DFT results

- Ag2CaSnO4 in P2/m: r2SCAN average distance from the Ag site to its 6 nearest neighbors 2.643 Å
- ZrI4 in C2/c: r2SCAN+rVV10 V$_{zz}$(Zr) -2.34 ×10²¹ V/m², asymmetry parameter of the electric field gradient at Zr 0.52, size of the Zr NMR quadrupolar coupling C$_{Q}$ 9.97 MHz, highest Zr NQR frequency 2.85 MHz